Simulation summary

formula, symmetry, method, net magnetic moment [μB per formula unit]
CoAl5(BO3)6, P21/c, DFT (r2SCAN), 0.00